Pd12GeBi3 (P4/mmm) by r2SCAN -> density of states at the Fermi level with spin-orbit coupling 0.64 per eV per atom
NiGaTe2 (I-42d) by r2SCAN+rVV10 -> density of states at the Fermi level with spin-orbit coupling 0.57 per eV per atom
Sr4Pt (Pm-3m) by r2SCAN -> density of states at the Fermi level with spin-orbit coupling 0.67 per eV per atom
Sc7Te (Cmcm) by r2SCAN -> density of states at the Fermi level with spin-orbit coupling 0.97 per eV per atom